Calculated properties

## K2UPuSe4 in P2/m
r2SCAN+rVV10 results
magnetic moment: 0.00 Bohr magnetons per atom